Computed values

We ran Boltzmann equation in the hybrid HSE06, with Al's mass set to 69.7 on defect chalcopyrite zinc aluminum telluride (temperature: 300, mass of: Al, mass: 69.7) and found that its share of the lattice thermal conductivity that is tunnelling between modes at 300 K by the Boltzmann equation in HSE06, with one element's mass changed is 0.68 %, its share of the heat-carrying phonons' scattering that is by four-phonon collisions at 300 K by the Boltzmann equation in HSE06, with one element's mass changed is 9.2 %, its free path beyond which half of the heat is carried at 300 K by the Boltzmann equation in HSE06, with one element's mass changed is 105.8 nm, its lattice thermal conductivity along a at 300 K by the Boltzmann equation in HSE06, with one element's mass changed is 5.28 W/(m K), its lattice thermal conductivity along b at 300 K by the Boltzmann equation in HSE06, with one element's mass changed is 5.28 W/(m K) and its lattice thermal conductivity along c at 300 K by the Boltzmann equation in HSE06, with one element's mass changed is 6.53 W/(m K).